First-principles data

Q: What does r²SCAN+U give for TlMnScF6 (P312, no. 149)?
A: The nearest neighbours (Sc–F) is 2.03 Å, the nearest neighbours (Mn–F) is 2.13 Å and the nearest neighbours (Tl–F) is 2.81 Å.